Sc₃O₄ in P2₁/c
functional: r²SCAN
formation energy from the elements: -3.61 eV per atom

Li₂TeCl₆ in P3̄1c
functional: LDA
formation energy from the elements: -1.36 eV per atom